Simulation summary

crystal & symmetry & system & method & work function [eV] \\
\hline
HfZr & Pmma & (001) surface & r²SCAN+rVV10 & 3.86 \\
C$_{3}$NbTa$_{2}$ & P$\bar{3}$m1 & (10$\bar{1}$0) surface plane, 8.2 Å film & revPBE & 3.82 \\